crystal, symmetry, case, method, transition level above valence band (+1/-1) [eV], transition level below conduction band (+1/-1) [eV]
Cs3B6H12Se4Br, P63mc, "fluorine substituting for selenium (F_Se), 6c lattice site at (0.23, 0.77, 0.6) in reduced coordinates", HSE06, 2.01, 3.61